DFT results

| formula | space group | system | theory | remark | result |
|---|---|---|---|---|---|
| sodium hexafluoroplatinate | P-3m1 | - | SCAN | - | hole mass (harmonic mean over directions) 3.214 m_e |
| alpha-aluminum arsenate | - | p-type transport | HSE06+SOC | The holes are so heavy that they may hop rather than move in bands, which the calculation assumes | Seebeck coefficient at 900 K (doping 1e+18 per cm³) 892 μV/K; Seebeck coefficient at 900 K (doping 1e+19 per cm³) 694 μV/K; Seebeck coefficient at 900 K (doping 1e+20 per cm³) 495 μV/K; Seebeck coefficient at 900 K (doping 1e+21 per cm³) 298 μV/K |
| NaBeInF4 | P21/m | - | r2SCAN+rVV10 shifted to the HSE06 gap | - | refractive index at long wavelengths 1.70; electronic permittivity 2.88; refractive index at 589 nm 1.76; birefringence at long wavelengths 0.165; birefringence at 589 nm 0.225; Abbe number 14 |
| Cu2 Na2 O6 Te1 | C2/m | - | DFT-r2SCAN | - | electron density of states mass 20 m_e; effective density of conduction states at 300 K 2.3e+21 per cm³; distance to the next conduction band of its spin 0.05 eV; hole mass 5.6 m_e; hole density of states mass 13 m_e; effective density of valence states at 300 K 1.2e+21 per cm³ |